When LiInW2O6 (Fm-3m) is calculated with GGA-PBEsol, the volume of the conventional unit cell (40 atoms) is 479.3 Å³.
We ran r2SCAN+rVV10 on CdS2O7 (C2/c) and found that its volume of the conventional unit cell is 591.2 Å³, its number of formula units Z is 4 and its volume per atom is 14.78 Å³.
When NbFe2Ni5 (I4/mmm) is calculated with GGA-PBEsol, the volume of the conventional unit cell (16 atoms) is 182.4 Å³.
We ran GGA-PBEsol on Au2Cu4MgZn (C222) and found that its volume of the conventional unit cell (16 atoms) is 219.5 Å³.
When ordered Al0.5In0.5N (R-3m) is calculated with GGA-PBE, the volume of the conventional unit cell (hexagonal axes, 12 atoms) is 128.6 Å³.
We ran r2SCAN meta-GGA on double perovskite neodymium magnesium titanate and found that its volume of the conventional unit cell (20 atoms) is 238.0 Å³.
We ran DFT-LDA on CoNiAl (P3m1) and found that its volume of the conventional unit cell is 68.13 Å³, its number of formula units Z is 2 and its volume per atom is 11.35 Å³.
We ran r2SCAN meta-GGA on AgSi2P3 (Cc) and found that its volume of the conventional unit cell is 464.9 Å³, its number of formula units Z is 4 and its volume per atom is 19.37 Å³.